We ran r2SCAN meta-GGA on amorphous Ta80Ni20 (remark: a learned potential made the glass; some cells are partly ordered) and found that its DOS at the Fermi level is 0.83 per eV per atom and its noninteracting Sommerfeld coefficient is 2.4 ×10⁻⁴ k_B/K per atom.